According to PBEsol, Ga1 In1 Sc1 Zn1 [#47] has a conventional cell volume (4 atoms) of 71.87 Å³.
According to r2SCAN+rVV10, Cu1 In2 Li1 Te4 [#82] has a unit-cell volume (Z = 2) of 498.6 Å³.
According to r2SCAN+rVV10, Pu2 Rb3 Se6 U1 [#12] has a volume of the unit cell of 764.4 Å³ and a number of formula units Z of 2.
At the PBEsol+D3(BJ) level, Cu3 Ge1 [#221] shows a unit cell volume of 47.05 Å³ and a number of formula units Z of 1.
At the r2SCAN level, N4 Sc3 Ti1 [#221] shows a volume of the conventional unit cell (8 atoms) of 86.56 Å³ and a volume per atom of 10.82 Å³.
According to r2SCAN, In2 Pb1 Zr5 [#139] has a cell volume of 359.6 Å³, a number of formula units Z of 2 and a volume per atom of 22.48 Å³.
At the r2SCAN level, Sc1 W5 [#65] shows a conventional cell volume (12 atoms) of 196.6 Å³.
According to PBE, cubic BaZrO3 [#221] has a unit-cell volume of 75.75 Å³, a number of formula units Z of 1 and a volume per atom of 15.15 Å³.
According to HSE06, Au3 Cs3 Sb2 [#166] has a unit cell volume (hexagonal axes) of 925.9 Å³ and a number of atoms in the cell of 24.
According to HISS, C1 N1 Ru2 Ta2 [#6] has a unit-cell volume (Z = 1) of 73.62 Å³.
At the PET-OMat (a learned potential that was trained on PBE), at its own relaxed structure and not DFT's level, antifluorite Rb2O [#225] shows a conventional cell volume of 323.4 Å³ and a number of atoms in the cell of 12.
At the HSE06 level, Fe2 Ga1 Ti3 [#123] shows a volume of the conventional unit cell of 81.20 Å³ and a number of formula units Z of 1.
According to PBEsol, MgRhCu2 [I-4m2] has a unit cell volume (8 atoms) of 105.2 Å³ and a volume per atom of 13.15 Å³.
At the r2SCAN level, Mg2 O6 Os1 Tc1 [#146] shows a cell volume (hexagonal axes) of 316.2 Å³ and a number of formula units Z of 3.
According to r2SCAN, Ho1 In1 [#221] has a conventional cell volume of 51.60 Å³ and a number of atoms in the cell of 2.
At the r2SCAN level, InWN3 [I212121] shows a volume of the unit cell of 1044 Å³ and a number of formula units Z of 16.